Simulation summary

Compound	Space group	System	Functional	Result
CaIn2Te4	I422, tetragonal	temp. 300 K	r2SCAN+rVV10	50% thermal conductivity accumulation frequency at 100 nm grain size 38 cm^-1; 90% thermal conductivity accumulation frequency at 100 nm grain size 165 cm^-1
pyrite FeS2	Pa-3	at 300 K	r2SCAN	50% thermal conductivity accumulation frequency at 100 nm grain size 195 cm^-1; 90% thermal conductivity accumulation frequency at 100 nm grain size 319 cm^-1
AgSiBO4	I-4, tetragonal	temp. 300 K	r2SCAN	50% thermal conductivity accumulation frequency at 100 nm grain size 164 cm^-1; 90% thermal conductivity accumulation frequency at 100 nm grain size 392 cm^-1
Ba3CoScO6	R-3c, rhombohedral	temp. 300 K	r2SCAN+U	50% thermal conductivity accumulation frequency at 100 nm grain size 115 cm^-1; 90% thermal conductivity accumulation frequency at 100 nm grain size 316 cm^-1
bismuth oxyfluoride (BiOF)	Pnma, orthorhombic	temp. 300 K	r2SCAN+rVV10	50% thermal conductivity accumulation frequency at 100 nm grain size 64 cm^-1; 90% thermal conductivity accumulation frequency at 100 nm grain size 345 cm^-1
SrZrSi3O9	P-6c2, hexagonal	temp. 300 K	r2SCAN	50% thermal conductivity accumulation frequency at 100 nm grain size 85 cm^-1; 90% thermal conductivity accumulation frequency at 100 nm grain size 353 cm^-1
RhSeF	C2/m, monoclinic	temp. 300 K	r2SCAN+rVV10	50% thermal conductivity accumulation frequency at 100 nm grain size 84 cm^-1; 90% thermal conductivity accumulation frequency at 100 nm grain size 165 cm^-1
α-yttrium disilicate	-	temp. 300 K	r2SCAN	50% thermal conductivity accumulation frequency at 100 nm grain size 85 cm^-1; 90% thermal conductivity accumulation frequency at 100 nm grain size 245 cm^-1
AgCd2GaSe2S2	Cm, monoclinic	temp. 300 K	r2SCAN+rVV10	50% thermal conductivity accumulation frequency at 100 nm grain size 36 cm^-1; 90% thermal conductivity accumulation frequency at 100 nm grain size 111 cm^-1
perovskite sodium antimonate	-	temp. 600 K	r2SCAN	50% thermal conductivity accumulation frequency at 100 nm grain size 100 cm^-1; 90% thermal conductivity accumulation frequency at 100 nm grain size 362 cm^-1
VIrGe	F-43m, cubic	temp. 600 K	r2SCAN	50% thermal conductivity accumulation frequency at 100 nm grain size 92 cm^-1; 90% thermal conductivity accumulation frequency at 100 nm grain size 195 cm^-1
BaPr2MnS5	I4/mcm	at 300 K	r2SCAN	50% thermal conductivity accumulation frequency at 100 nm grain size 48 cm^-1; 90% thermal conductivity accumulation frequency at 100 nm grain size 161 cm^-1
SrSiF	R-3m, rhombohedral	temp. 600 K	r2SCAN	50% thermal conductivity accumulation frequency at 100 nm grain size 85 cm^-1; 90% thermal conductivity accumulation frequency at 100 nm grain size 196 cm^-1
Cu2ZnTiS4	I-42m, tetragonal	temp. 300 K	r2SCAN	50% thermal conductivity accumulation frequency at 100 nm grain size 48 cm^-1; 90% thermal conductivity accumulation frequency at 100 nm grain size 102 cm^-1
CsPt(SO4)2	P-1, triclinic	temp. 300 K	r2SCAN	90% thermal conductivity accumulation frequency at 100 nm grain size 384 cm^-1
Zn3BeS4	R3m, rhombohedral	temp. 600 K	r2SCAN	50% thermal conductivity accumulation frequency at 100 nm grain size 74 cm^-1; 90% thermal conductivity accumulation frequency at 100 nm grain size 157 cm^-1
lanthanum ytterbium oxide (LaYbO3)	Pnma, orthorhombic	temp. 300 K	r2SCAN	50% thermal conductivity accumulation frequency at 100 nm grain size 56 cm^-1; 90% thermal conductivity accumulation frequency at 100 nm grain size 237 cm^-1
LiNdGeO4	Pbcn, orthorhombic	temp. 600 K	r2SCAN	50% thermal conductivity accumulation frequency at 100 nm grain size 70 cm^-1; 90% thermal conductivity accumulation frequency at 100 nm grain size 227 cm^-1
CaTaAsO6	P-31c	at 300 K	r2SCAN	50% thermal conductivity accumulation frequency at 100 nm grain size 79 cm^-1; 90% thermal conductivity accumulation frequency at 100 nm grain size 203 cm^-1
BaCuO2	Cmcm	at 300 K	r2SCAN	50% thermal conductivity accumulation frequency at 100 nm grain size 73 cm^-1; 90% thermal conductivity accumulation frequency at 100 nm grain size 248 cm^-1
indium antimonate (InSbO4)	P21/c, monoclinic	temp. 600 K	r2SCAN	50% thermal conductivity accumulation frequency at 100 nm grain size 108 cm^-1; 90% thermal conductivity accumulation frequency at 100 nm grain size 248 cm^-1
CsAu3Se2	P-3m1, trigonal	temp. 300 K	r2SCAN+rVV10	50% thermal conductivity accumulation frequency at 100 nm grain size 21 cm^-1; 90% thermal conductivity accumulation frequency at 100 nm grain size 59 cm^-1
MgSb2O4	P42/mbc, tetragonal	temp. 300 K	r2SCAN	50% thermal conductivity accumulation frequency at 100 nm grain size 61 cm^-1; 90% thermal conductivity accumulation frequency at 100 nm grain size 337 cm^-1
Sr6MnN5	P63/mcm, hexagonal	temp. 300 K	r2SCAN	50% thermal conductivity accumulation frequency at 100 nm grain size 64 cm^-1; 90% thermal conductivity accumulation frequency at 100 nm grain size 181 cm^-1